Calculated properties

Al₉Y₃N₂ (P-3m1, #164) | SevenNet-l3i5 (machine-learned potential) | unit-cell volume (14 atoms): 258.8 Å³ | volume per atom: 18.49 Å³
NbWO5 (I4mm) | DFT (r2SCAN) | conventional cell volume: 257.4 Å³ | number of atoms in the cell: 14
TaTiCN (P4/mmm) | DFT (LDA) | conventional cell volume: 40.07 Å³ | number of atoms in the cell: 4
KRhAu₃C₆N₆ (P312, #149) | DFT (r2SCAN) | volume of the conventional unit cell (Z = 1): 308.1 Å³
K2NiF4-type Rb2ZnF4 (I4/mmm) | PET-MAD-S 1.6 (machine-learned potential) | cell volume (14 atoms): 232.8 Å³
Ca₃Ni₆B₂ (R-3m, #166) | DFT (PBE) | unit-cell volume (hexagonal axes): 503.6 Å³ | number of atoms in the cell: 33
Sn₂HfGeAs₄ (Cm, #8) | r2SCAN+D3(BJ) | volume of the unit cell (16 atoms): 455.9 Å³
laffittite (AgHgAsS₃) | optB88-vdW | unit cell volume (24 atoms): 552.4 Å³
Hg2Cu3S3Te2 (R3m) | vdW-DF3-opt1 | unit cell volume (hexagonal axes, Z = 3): 678.3 Å³ | volume per atom: 22.61 Å³
K2RbAsF6 (Fm-3m) | DFT (PBEsol) | unit cell volume: 790.7 Å³ | number of atoms in the cell: 40
UGeV₂O₁₀ (C2/c, #15) | DFT (r2SCAN) | unit cell volume: 663.6 Å³ | number of formula units Z: 4 | volume per atom: 11.85 Å³
Cd₄SnGe₃As₈ (C2, #5) | DFT (r2SCAN) | volume of the conventional unit cell: 835.1 Å³ | number of atoms in the cell: 32
MgZrO₃ (magnesium zirconium trioxide) (I4/mcm, #140) | DFT (LDA) | volume of the unit cell: 241.9 Å³ | number of atoms in the cell: 20 | volume per atom: 12.10 Å³
Hf₅NbRu₄ (P4/mmm, #123) | PET-OMAD-S (machine-learned potential) | volume of the conventional unit cell: 170.6 Å³ | number of atoms in the cell: 10
NbMo₄ (P-1, #2) | BEEF-vdW | volume of the unit cell (Z = 1): 81.43 Å³
Mg₃La₂LuN₃O₃ (C2/m, #12) | HISS | conventional cell volume (Z = 2): 341.5 Å³
SeO₂ (selenium(IV) oxide) (P4₁2₁2, #92) | r2SCAN+rVV10 | cell volume (12 atoms): 167.3 Å³ | volume per atom: 13.94 Å³
Al₄N₃P (I-42m, #121) | MACE-MPA-0 (machine-learned potential) | unit-cell volume: 203.2 Å³ | number of formula units Z: 2
Pt₈GeSi₇ (Pm, #6) | SevenNet-0 (machine-learned potential) | unit-cell volume: 251.0 Å³ | number of formula units Z: 1 | volume per atom: 15.69 Å³
CrNiF₆ (R-3, #148) | DFT (r2SCAN) | cell volume (hexagonal axes): 273.7 Å³ | number of formula units Z: 3
Nb₂WZn (P4/mmm, #123) | DFT (PBEsol) | conventional cell volume (4 atoms): 64.47 Å³
B2 ruthenium monoaluminide | optB88-vdW | cell volume: 27.29 Å³ | number of formula units Z: 1
PdPtZn₁₀ (C2/m, #12) | DFT (PBEsol) | unit-cell volume (Z = 2): 329.5 Å³ | volume per atom: 13.73 Å³
Sr₃MgCu₃ (Cmcm, #63) | DFT (r2SCAN) | cell volume V: 756.0 Å³ | number of formula units Z: 4
SnBi₂HfO₆ (R3, #146) | DFT (PBEsol) | cell volume (hexagonal axes, Z = 3): 446.4 Å³ | volume per atom: 14.88 Å³
hcp palladium (P6₃/mmc, #194) | DFT (r2SCAN) | unit cell volume: 30.12 Å³ | number of atoms in the cell: 2
NaPd6Ag (P63/mmc) | DFT (r2SCAN) | volume of the conventional unit cell (16 atoms): 247.7 Å³
Co₂AuCu (P4/mmm, #123) | hybrid DFT (HSE06) | volume of the unit cell (4 atoms): 54.75 Å³ | volume per atom: 13.69 Å³
Mg₁₃Mn₁₇O₄₈ (P-1, #2) | r2SCAN+U | conventional cell volume: 797.2 Å³ | number of formula units Z: 1
ordered Hf₀.₅Zr₀.₅N (P4/mmm, #123) | DFT (r2SCAN) | unit cell volume: 47.10 Å³ | number of atoms in the cell: 4
Na2TeBr3Cl3 (Cm) | MACE-MPA-0 (machine-learned potential) | cell volume V: 595.2 Å³ | number of formula units Z: 2
ordered Hf₀.₅Zr₀.₅Fe₂ (F-43m, #216) | DFT (PBEsol) | volume of the conventional unit cell: 327.5 Å³ | number of atoms in the cell: 24